Simulation summary

According to HSE06, monoclinic ordered Mg0.5Zn0.5S0.5Te0.25Se0.25 (space group No. 6) (on the lattice of Mg2Cd2S2TeSe) has an onset of strong absorption (10 per μm) of 3.806 eV, a reflectance at 589 nm of 16.65 %, a refractive index at 589 nm of 2.379, an extinction coefficient at 589 nm of 0.013, a refractive index at 193 nm of 2.319 and an extinction coefficient at 193 nm of 1.512. According to PBEsol, monoclinic ordered Al0.75Ga0.25O (space group No. 5) (+2% biaxial strain in the (001) plane, other dimensions held) has an onset of strong absorption (10 per μm) of 2.609 eV, a reflectance at 589 nm of 17.45 %, a refractive index at 589 nm of 2.435, an extinction coefficient at 589 nm of 0.000, a refractive index at 193 nm of 2.100 and an extinction coefficient at 193 nm of 0.965.